compound, space group, theory, result
Ag2V3SeS6, Amm2, r2SCAN, states at the Fermi level per eV per atom of its element (Ag 4d) 0.003; states at the Fermi level per eV per atom of its element (V 3d) 0.14; states at the Fermi level per eV per atom of its element (Se 4p) 0.029; states at the Fermi level per eV per atom of its element (S 3p) 0.011
Sc₆NiRh intermetallic, I4/mmm, r2SCAN, states at the Fermi level per eV per atom of its element (Sc 3d) 0.69; states at the Fermi level per eV per atom of its element (Ni 3d) 0.45; states at the Fermi level per eV per atom of its element (Rh 4d) 0.27
NiIrSb₆ (nickel iridium antimonide), C2/m, r2SCAN+rVV10, states at the Fermi level per eV per atom of its element (Ni 3d) 0.69; states at the Fermi level per eV per atom of its element (Ir 5d) 0.37; states at the Fermi level per eV per atom of its element (Sb 5s) 0.077; states at the Fermi level per eV per atom of its element (Sb 5p) 0.24
Y2Ru3Al, P63/mmc, r2SCAN, states at the Fermi level per eV per atom of its element (Y 4d) 0.49; states at the Fermi level per eV per atom of its element (Ru 4d) 0.64; states at the Fermi level per eV per atom of its element (Al 3p) 0.30
Ba8In2P, C2/m, r2SCAN, states at the Fermi level per eV per atom of its element (Ba 5d) 0.24; states at the Fermi level per eV per atom of its element (In 5s) 0.012; states at the Fermi level per eV per atom of its element (In 5p) 0.39; states at the Fermi level per eV per atom of its element (P 3p) 0.032
Mg8Pt2Au, Immm, r2SCAN, states at the Fermi level per eV per atom of its element (Pt 5d) 0.13; states at the Fermi level per eV per atom of its element (Au 5d) 0.047
HfRh₃Ga₂ intermetallic, P3̄m1, r2SCAN, states at the Fermi level per eV per atom of its element (Hf 5d) 0.51; states at the Fermi level per eV per atom of its element (Rh 4d) 0.90; states at the Fermi level per eV per atom of its element (Ga 4s) 0.020; states at the Fermi level per eV per atom of its element (Ga 4p) 0.40
FeNi₁₄Si (iron nickel silicide), P4/mmm, r2SCAN, states at the Fermi level per eV per atom of its element (Fe 3d) 0.42; states at the Fermi level per eV per atom of its element (Ni 3d) 1.15; states at the Fermi level per eV per atom of its element (Si 3p) 0.27
La₂Au₄GaSn₃ intermetallic, P4̄m2, r2SCAN, states at the Fermi level per eV per atom of its element (La 5d) 0.57; states at the Fermi level per eV per atom of its element (La 4f) 0.12; states at the Fermi level per eV per atom of its element (Au 5d) 0.088; states at the Fermi level per eV per atom of its element (Ga 4s) 0.12; states at the Fermi level per eV per atom of its element (Ga 4p) 0.29; states at the Fermi level per eV per atom of its element (Sn 5s) 0.041
Y₈Pt₃AsTe₄, R3̄m, r2SCAN+rVV10, states at the Fermi level per eV per atom of its element (Y 4d) 1.06; states at the Fermi level per eV per atom of its element (Pt 5d) 0.12; states at the Fermi level per eV per atom of its element (As 4s) 0.005; states at the Fermi level per eV per atom of its element (As 4p) 0.15; states at the Fermi level per eV per atom of its element (Te 5s) 0.013; states at the Fermi level per eV per atom of its element (Te 5p) 0.13
Sc₅Ir₄Pt intermetallic, P4/mmm, r2SCAN, states at the Fermi level per eV per atom of its element (Sc 3d) 0.19; states at the Fermi level per eV per atom of its element (Ir 5d) 0.20; states at the Fermi level per eV per atom of its element (Pt 5d) 0.26
Y₂Ru₅Al₉ intermetallic, I4/mmm, r2SCAN, states at the Fermi level per eV per atom of its element (Y 4d) 0.15; states at the Fermi level per eV per atom of its element (Ru 4d) 0.26; states at the Fermi level per eV per atom of its element (Al 3p) 0.087
Ba₂AgIn₂ intermetallic, C2/m, r2SCAN, states at the Fermi level per eV per atom of its element (Ba 5d) 0.67; states at the Fermi level per eV per atom of its element (Ag 4d) 0.066; states at the Fermi level per eV per atom of its element (In 5s) 0.040; states at the Fermi level per eV per atom of its element (In 5p) 1.06
BaSr₆Mg intermetallic, Amm2, r2SCAN, states at the Fermi level per eV per atom of its element (Ba 5d) 0.91; states at the Fermi level per eV per atom of its element (Sr 4d) 0.62
TiMn2Ga4, I4/mmm, r2SCAN, states at the Fermi level per eV per atom of its element (Ti 3d) 0.94; states at the Fermi level per eV per atom of its element (Mn 3d) 0.69; states at the Fermi level per eV per atom of its element (Ga 4s) 0.013; states at the Fermi level per eV per atom of its element (Ga 4p) 0.15
α-WB, I41/amd, r2SCAN, states at the Fermi level per eV per atom of its element (W 5d) 0.47; states at the Fermi level per eV per atom of its element (B 2p) 0.070
La₂Ni₂Al intermetallic, C2/c, r2SCAN, states at the Fermi level per eV per atom of its element (La 5d) 0.76; states at the Fermi level per eV per atom of its element (La 4f) 0.088; states at the Fermi level per eV per atom of its element (Ni 3d) 0.44; states at the Fermi level per eV per atom of its element (Al 3p) 0.53
Sr₂Au₇Bi intermetallic, P4̄m2, r2SCAN, states at the Fermi level per eV per atom of its element (Sr 4d) 0.28; states at the Fermi level per eV per atom of its element (Au 5d) 0.072; states at the Fermi level per eV per atom of its element (Bi 6s) 0.038; states at the Fermi level per eV per atom of its element (Bi 6p) 0.47
UMn₄P₂ (uranium manganese phosphide), P4₂/mnm, r2SCAN, states at the Fermi level per eV per atom of its element (U 6d) 0.54; states at the Fermi level per eV per atom of its element (U 5f) 0.59; states at the Fermi level per eV per atom of its element (Mn 3d) 0.77; states at the Fermi level per eV per atom of its element (P 3p) 0.093
Rh₂PdSn intermetallic, P4/mmm, r2SCAN, states at the Fermi level per eV per atom of its element (Rh 4d) 1.12; states at the Fermi level per eV per atom of its element (Pd 4d) 0.62; states at the Fermi level per eV per atom of its element (Sn 5s) 0.16; states at the Fermi level per eV per atom of its element (Sn 5p) 0.12
Y₈Sn₃GeTe₄, R3̄m, r2SCAN+rVV10, states at the Fermi level per eV per atom of its element (Y 4d) 0.16; states at the Fermi level per eV per atom of its element (Sn 5s) 0.00; states at the Fermi level per eV per atom of its element (Sn 5p) 0.18; states at the Fermi level per eV per atom of its element (Ge 4s) 0.00; states at the Fermi level per eV per atom of its element (Ge 4p) 0.11; states at the Fermi level per eV per atom of its element (Te 5s) 0.001
BaRhPdSb₂ (barium rhodium palladium antimonide), P4/nmm, r2SCAN, states at the Fermi level per eV per atom of its element (Ba 5d) 0.44; states at the Fermi level per eV per atom of its element (Rh 4d) 0.55; states at the Fermi level per eV per atom of its element (Pd 4d) 0.36; states at the Fermi level per eV per atom of its element (Sb 5s) 0.047; states at the Fermi level per eV per atom of its element (Sb 5p) 0.49
Y₈Ge₃CTe₄, R3̄m, r2SCAN+rVV10, states at the Fermi level per eV per atom of its element (Y 4d) 0.091; states at the Fermi level per eV per atom of its element (Ge 4s) 0.00; states at the Fermi level per eV per atom of its element (Ge 4p) 0.094; states at the Fermi level per eV per atom of its element (C 2p) 0.029; states at the Fermi level per eV per atom of its element (Te 5s) 0.00; states at the Fermi level per eV per atom of its element (Te 5p) 0.044
Y₂AlSnC (yttrium aluminum tin carbide), P4/mmm, r2SCAN, states at the Fermi level per eV per atom of its element (Y 4d) 0.66; states at the Fermi level per eV per atom of its element (Al 3p) 0.26; states at the Fermi level per eV per atom of its element (Sn 5s) 0.064; states at the Fermi level per eV per atom of its element (Sn 5p) 0.34; states at the Fermi level per eV per atom of its element (C 2p) 0.19